Simulation summary

G0W0 with spin-orbit coupling predicts that ordered Na₀.₅Li₀.₅Ca₂SbO in No. 123 has a calculated energy gap of 1.8 eV.

r²SCAN predicts that Ag2 In1 Zn1 in No. 123 has a N(EF) of 0.21 per eV per atom.

r²SCAN predicts that tetracalcium diphosphate monoxide (Ca₄O(PO₄)₂) in No. 4 has a max. thickness-shear k² of 0.9 %, a max. e31,f (clamped film) of 0.23 C/m2 and a largest energy harvesting figure of merit e31,f²/ε of 0.55 GPa.

r2SCAN+D3(BJ)-ATM predicts that Li1 Rb1 Se2 Zn1 in No. 119 has an ε(0) of 9.

r²SCAN gives Cs2 F5 Sb1 in No. 63 a principal component of the electric field gradient at the antimony site of -30.1 ×10²¹ V/m², a Sb-site field-gradient asymmetry parameter of 0.08, a Sb quadrupolar coupling magnitude of 395 MHz and a highest-frequency Sb NQR line of 118 MHz.

r²SCAN predicts that the random-alloy phase of (Gd₀.₃₇₅Bi₀.₆₂₅)₂Sn₂O₇ in No. 227 (remark: The cell didn't keep the structure that is given, since the atoms of one kind of site moved 0.25 Å together, so its values are those of a distorted form) has an enthalpy of mixing of -9.1 meV atom⁻¹, a regular-solution coefficient of the mixing energy of -0.214 eV per shared site, a density of 8.10 g/cm^3 and a relative volume deviation from Vegard's law of 1.2 %.

HSE gives N_C (6-fold site) in chrome carbide (Cr₃C₂) in No. 63 (1 in every 12 substituted) a substitutional energy of -0.8 eV.

r2SCAN+rVV10 gives H1 Rb3 S1 in No. 2 a dNN(Rb–H) of 2.78 Å and a dNN(Rb–S) of 3.19 Å.

r²SCAN gives As4 Ca5 P4 in No. 12 (at 600 kelvin) a cubic anharmonic force as a percentage of the harmonic force at classical thermal displacements of 26, a 4ph percentage of the scattering rate of heat-carrying modes of 23 and a wave-like tunneling share of κL in percent of 19.

r²SCAN gives N on S's site next to O on S's site in 2H-MoS2 in P63/mmc a pair binding energy (N_S⁻¹ + O_S⁰ → (N_S–O_S)⁻¹, positive = bound) of 0.10 eV.

r²SCAN gives the K2 O12 Se4 Zn3(100) surface in No. 15 (top layer K, then Se, from the bulk band edges) a VBM depth below vacuum of 5.5 eV.

r2SCAN with HSE06 band edges predicts that Sb_Ge in orthorhombic copper cadmium germanium sulfide has a ZPL (h⁺ capture at q = 0) of 0.90 eV, a reorganization energy for hole capture by the q = 0 defect of 0.28 eV, an average vibrational quantum for hole capture by a center of charge 0 of 30 meV, a S (Huang–Rhys, lower bound) for h⁺ capture at q = 0 of 9.2, a crossing-point barrier for nonradiative multiphonon hole capture by the center in charge state 0 of 0.35 eV and a PL peak position for radiative hole capture by the 0 charge state of 0.62 eV.

r²SCAN predicts that Au1 Ba1 S3 Sc1 in No. 11 has a linear pressure coefficient of Eg of -13.5 meV/GPa, a calculated V(dE_g/dV) of 0.77 eV, a calculated derivative of the smallest direct gap with respect to ln V of 0.77 eV and a bulk modulus −V(∂P/∂V) of 57.0 GPa.

r²SCAN gives O_P–Zn_Ga in 3C-gallium(III) phosphide a (0/−2) thermodynamic transition level above the valence band edge of 1.65 eV.

r2SCAN+rVV10 predicts that Y5AgTe4 in I4/m has a real permittivity ε′ at 633 nm of -0.50 and an absorptive part ε2 of the complex permittivity for 633 nm light of 8.4.

r²SCAN predicts that LiSnAs in P63mc has a density of 4.835 g/cm^3, a mean nearest-neighbour distance of 2.830 Å, an a-axis lattice constant of 4.957 Å, a length of lattice vector c of 6.474 Å and an avg. NN distance at the Sn site (7 neighbors) of 3.011 Å.